Computed values

1. trigonal MnSnVF6 (P-31c, #163): r2SCAN+U (remark: has imaginary modes) most imaginary phonon frequency -40 cm-1, highest phonon frequency 469 cm-1